1. cubic TlI: PBE0 total magnetic moment per formula unit 0.00 μB
2. Mg2PoTe (No. 156): r²SCAN total magnetic moment per formula unit 0.00 μB
3. Ta4HfC5 (No. 87): GGA-PBE total magnetic moment per formula unit 0.00 μB
4. W2SnHfY2O12 (No. 7): r²SCAN total magnetic moment per formula unit 0.00 μB
5. ThPbO4 (No. 29): HSE06+D3 total magnetic moment per formula unit 0.00 μB
6. W2NiCu (P-1): r²SCAN (remark: the magnetic order is undecided) total magnetic moment per formula unit 0.00 μB
7. PdNi2Se3 (No. 193): r²SCAN total magnetic moment per formula unit 0.00 μB
8. hauerite (MnS2): B3LYP (remark: in its own antiferromagnetic order) total magnetic moment per formula unit 0.00 μB
9. Ta2N3F (No. 12): r²SCAN total magnetic moment per formula unit 0.00 μB
10. PbRaO3 (No. 140): r²SCAN total magnetic moment per formula unit 0.00 μB
11. TiTh3N4 (No. 47): r²SCAN total magnetic moment per formula unit 0.00 μB
12. ZnPtSc (No. 107): r²SCAN total magnetic moment per formula unit 0.00 μB
13. WAs2 (No. 12): r²SCAN total magnetic moment per formula unit 0.00 μB
14. Ca6CrSO7 (F-43m): MS-PBEl (remark: another spin order may be lower) total magnetic moment per formula unit 2.00 μB
15. Sn4ZnCa23O32 (No. 65): r²SCANh total magnetic moment per formula unit 0.00 μB
16. double perovskite Cs2AgInF6 (Fm-3m): r²SCAN total magnetic moment per formula unit 0.00 μB
17. La3GeN (No. 127): r²SCAN+rVV10 total magnetic moment per formula unit 0.9 μB
18. TiSe3O8 (No. 206): r²SCAN+rVV10 total magnetic moment per formula unit 0.00 μB
19. antiperovskite InCo3N: r²SCAN total magnetic moment per formula unit 3.29 μB
20. V5S8 (No. 12): r²SCAN+rVV10 total magnetic moment per formula unit 0.00 μB
21. ZrCr2Pd9 (P4/mmm): r²SCAN (remark: another spin order may be lower) total magnetic moment per formula unit 6.50 μB
22. Eu2GeMoO8 (No. 82): r²SCAN total magnetic moment per formula unit 12.0 μB
23. RhPbH2F8 (No. 12): r²SCAN+rVV10 total magnetic moment per formula unit 0.00 μB
24. SnReS4 (C2/m): r²SCAN (remark: another spin order may be lower) total magnetic moment per formula unit 2.64 μB